crystal  symmetry  method  result
Ti2IrAu  Fm-3m  DFT-r2SCAN  volume of the unit cell (Z = 4) 255.4 Å³
FeNBr2  C2  r²SCAN+U+rVV10  conventional cell volume (Z = 4) 389.6 Å³
Pt$_2$Zr  Immm, orthorhombic  DFT-HSE06  volume of the conventional unit cell (6 atoms) 104.0 Å³
SnNbSr$_2$O$_6$  P4/mmm, tetragonal  DFT-PBE  volume of the unit cell (Z = 1) 139.4 Å³
α-quartz GeO$_2$  P3$_1$21, trigonal  DFT-PBEsol  volume of the unit cell (9 atoms) 122.0 Å³; volume per atom 13.56 Å³
Hf$_2$ZrSe  Cmcm, orthorhombic  HSE12  unit-cell volume (16 atoms) 323.1 Å³; volume per atom 20.19 Å³
PuLi$_2$Cs$_2$O$_6$  R-3m, rhombohedral  DFT-r2SCAN  unit cell volume (hexagonal axes, Z = 3) 572.6 Å³
Au$_3$Y$_3$Sb$_4$  I-43d, cubic  r²SCAN+rVV10  cell volume V (40 atoms) 959.2 Å³
CdGeN$_2$  I-42d, tetragonal  r²SCAN+rVV10  volume of the conventional unit cell (16 atoms) 207.7 Å³; volume per atom 12.98 Å³
EuIn4  C2/m  DFT-PBEsol  cell volume 527.2 Å³; number of atoms in the cell 20; volume per atom 26.36 Å³
Mg2Sb4Te5  R-3m  DFT-PBE  unit cell volume (hexagonal axes, 33 atoms) 1025 Å³; volume per atom 31.06 Å³
RhCrF$_6$  R32, rhombohedral  r²SCAN+U  unit cell volume (hexagonal axes) 557.8 Å³; number of atoms in the cell 48